HSE06 predicts that Y2ZnPt3 (R-3m) has a formation energy of -1.16 eV/atom. r²SCAN predicts that Sr2Ga3Si2 (C2/m) has an average Sr Bader charge of 1.35 e, an average Ga Bader charge of -0.39 e and an average Si Bader charge of -0.76 e. r²SCAN predicts that a (1 1 1) slab of sodium bismuth sulfide (NaBiS2) (Fdd2) has a γ_surf of 0.37 J m⁻². r²SCAN predicts that Li3MnV2Se6 (C2/m) has a net spin moment of 0.67 Bohr magnetons per atom. r²SCAN gives X2-scandium oxyorthosilicate (evaluated at temperature T = 600 K) a lattice thermal conductivity (kL) of 2.4 W/m·K, an isotopically pure κph of 2.4 W/m·K, a phonon thermal conductivity κph in grains of size 100 nm of 2.2 W/m·K, a lattice thermal diffusivity (D_lat) of 0.76 mm²/s, a volumetric heat capacity at constant volume of 3.15 MJ/(m³ K) and a heat-capacity-weighted anharmonic phonon linewidth as a percentage of frequency of 5.8. r2SCAN+rVV10 gives RbKThCl6 (P-31c) an abs(CQ) for K of 1.16 MHz, a highest ν_NQR(K) of 0.579 MHz, a principal component of the electric field gradient at the thorium site of 6.89 ×10²¹ V/m², a (Vxx − Vyy)/Vzz at the Th site of 0.00, an abs(CQ) for Th of 518 MHz and a highest ν_NQR(Th) of 156 MHz. r²SCAN predicts that Fe5Co6Al (Immm) has a ρλ along the worst axis of 14.8 ×10⁻¹⁶ Ω m² and a spin polarization of the current of 94 %. r²SCAN gives LiBSe2 (I-42d) a formation energy of -0.67 eV/atom.